At the an optimally tuned hybrid (PBE-based) level, La2ZnO4 (Pnma, No. 62) shows a tuned share of exact exchange at short range of 23.9 % and a spread of the Wannier function that it's tuned on of 1.59 Å².